Formula	Symmetry	Functional	Result
Li2MgBi	P4/mmm, #123	r2SCAN	conventional cell volume (Z = 1) 83.49 Å³
ScZrPd6	I4mm, #107	r2SCAN	unit-cell volume 254.6 Å³; number of formula units Z 2
In4PN3	P-43m	PBEsol	cell volume V (Z = 1) 141.5 Å³
Ti2Ni2AlP	R3m, #160	PBE	unit-cell volume (hexagonal axes) 264.6 Å³; number of atoms in the cell 18
Al4P2AsSb	R3m	PET-OMAD-S (machine-learned potential)	unit cell volume (hexagonal axes) 551.3 Å³; number of atoms in the cell 24
Ba2HfNbSe6	P4/mmm, #123	MACE-MPA-0 (machine-learned potential)	cell volume (Z = 1) 277.9 Å³
Y2ScGaN4	R-3m, #166	PBEsol	volume of the conventional unit cell (hexagonal axes, 24 atoms) 294.3 Å³
Na3YBr6	P-31m	PBE	unit cell volume 351.0 Å³; number of atoms in the cell 10
SrCaHfSnO6	I-4, #82	PBEsol	volume of the conventional unit cell (20 atoms) 259.6 Å³; volume per atom 12.98 Å³
hcp Mn	-	LDA	cell volume (2 atoms) 20.15 Å³
tetragonal CsPb2Cl5	-	r2SCAN+rVV10	unit cell volume 947.2 Å³; number of formula units Z 4; volume per atom 29.60 Å³
Ni2PtO4	Imma, #74	r2SCAN+U	unit cell volume 307.2 Å³; number of atoms in the cell 28
Cd3Zn5O8	Pm	PBE	unit cell volume 222.3 Å³; number of formula units Z 1; volume per atom 13.89 Å³
CdSe2O5	C2/c	SevenNet-l3i5 (machine-learned potential)	unit cell volume (32 atoms) 531.7 Å³
LuYO2(O2)	Cm	r2SCAN	volume of the conventional unit cell (12 atoms) 150.0 Å³; volume per atom 12.50 Å³
BaCaPtSi3	Fmmm, #69	r2SCAN	cell volume (Z = 8) 1128 Å³
NiF3	Pm-3m, #221	SOGGA	cell volume V 50.17 Å³; number of atoms in the cell 4
MoAl3	C2/m, #12	PBE	volume of the unit cell 488.3 Å³; number of atoms in the cell 32; volume per atom 15.26 Å³
SnGe5	Imm2, #44	HSE06	unit-cell volume (Z = 2) 297.6 Å³; volume per atom 24.80 Å³
NaAlTe2	I-42d, #122	HSE06	unit cell volume (Z = 4) 544.5 Å³
C3H12GaN	R3m	PET-MAD-S 1.6+D3(BJ) (machine-learned potential)	volume of the unit cell (hexagonal axes) 487.2 Å³; number of formula units Z 3
rock-salt MgSe	Fm-3m, #225	PBEsol	unit cell volume (8 atoms) 161.7 Å³
Cu3Co	Pmmm, #47	r2SCAN-L	volume of the unit cell (Z = 1) 46.38 Å³; volume per atom 11.60 Å³
ZrSnPtS6	P-31c, #163	r2SCAN+rVV10	unit-cell volume 401.0 Å³; number of formula units Z 2